DFT results

[DFT (PBE)] FeCu3 (P4/mmm) (remark: other calculations of this phase find no net moment): magnetic moment per formula unit = 2.65 μB
[r2SCAN+rVV10] orthorhombic CoCuGe4Mn2Y2 (C222) (remark: another spin order may be lower): magnetic moment per formula unit = 8.18 μB
[HSE06 hybrid DFT] orthorhombic CaCrOSe (Pmn21) (remark: doubtful: it relaxed to a cell whose proportions differ from the given one's by over 8%): magnetic moment per formula unit = 0.00 μB
[DFT (PBEsol)] L12 MnNi3 (Pm-3m): magnetic moment per formula unit = 4.66 μB
[DFT (PBE)] tetragonal Ca2Mn6P5 (I4/mmm) (remark: another spin order may be lower): magnetic moment per formula unit = 10.67 μB
[r2SCAN+rVV10] hexagonal Al2STe2 (P61): magnetic moment per formula unit = 0.00 μB
[r2SCAN+rVV10] Co2GaTaS6 (P21/m): magnetic moment per formula unit = 0.00 μB
[r2SCAN meta-GGA] rhombohedral Fe3GeZn2 (R-3m) (remark: another spin order may be lower): magnetic moment per formula unit = 6.51 μB
[r2SCAN+U+rVV10] cubic Br6CrCs2 (Fm-3m): magnetic moment per formula unit = 0.00 μB
[r2SCAN meta-GGA] Zr5PtSb3 (P63/mcm): magnetic moment per formula unit = 0.00 μB
[r2SCAN meta-GGA] trigonal C2Hg2NTi4 (P-3m1): magnetic moment per formula unit = 0.00 μB
[HSE06 hybrid DFT] Ta2MnFeRu4 (I4/mmm) (remark: another spin order may be lower): magnetic moment per formula unit = 9.08 μB
[r2SCAN meta-GGA] rhombohedral NiO6RuSr3 (R-3c): magnetic moment per formula unit = 0.00 μB
[r2SCAN+rVV10] tetragonal BePS4Tl (I-4): magnetic moment per formula unit = 0.00 μB
[DFT (PBEsol)] Ni2FePt (P4/mmm): magnetic moment per formula unit = 4.71 μB
[DFT (PBEsol)] tetragonal BaFe4LuO7 (I-4) (remark: another spin order may be lower): magnetic moment per formula unit = 17.00 μB
[r2SCAN meta-GGA] trigonal BaF6LuRb (P312): magnetic moment per formula unit = 0.00 μB
[r2SCAN meta-GGA] orthorhombic MgO4Zn3 (Pmn21): magnetic moment per formula unit = 0.00 μB
[r2SCAN meta-GGA] tetragonal Bi2PbPd2 (I4/mmm): magnetic moment per formula unit = 0.00 μB
[HSEsol] trigonal BiGeTe3 (P-31m): magnetic moment per formula unit = 0.00 μB
[r2SCAN meta-GGA] LaAlF6 (R-3): magnetic moment per formula unit = 0.00 μB
[r2SCAN meta-GGA] monoclinic C2Mo3 (C2/m): magnetic moment per formula unit = 0.00 μB
[r2SCAN+rVV10] monoclinic Br3Cr (C2/m) (remark: the magnetic order is undecided): magnetic moment per formula unit = 3.0 μB
[DFT (PBE)] trigonal Ba2Cl2Se (P-3m1): magnetic moment per formula unit = 0.00 μB